Computed values

Compound  Space group  Method  Result
Zr2TiN3  I4/mmm  PET-OMat-S (machine-learned potential)  unit-cell volume (Z = 2) 137.3 Å³
InAl3P2As2  R3m  GGA-PBEsol  unit-cell volume (hexagonal axes) 1098 Å³; number of formula units Z 6; volume per atom 22.87 Å³
SrScO3  Pm-3m  BEEF-vdW  unit-cell volume 71.65 Å³; number of formula units Z 1; volume per atom 14.33 Å³
Al2GeSiO7  Cm  rigid-ion Morse (force field)  unit-cell volume (22 atoms) 226.4 Å³
TlInP2  P4/mmm  DFT-LDA  unit-cell volume (Z = 1) 89.00 Å³
Ti3Pb  P6_3/mmc  EAM (force field)  unit-cell volume 177.1 Å³; number of atoms in the cell 8; volume per atom 22.14 Å³
NbZrTaO6  P3m1  SevenNet-0 (machine-learned potential)  unit-cell volume (Z = 1) 96.92 Å³
Bi2PtO4  P4/ncc  r²SCAN+rVV10  unit-cell volume 438.5 Å³; number of formula units Z 4; volume per atom 15.66 Å³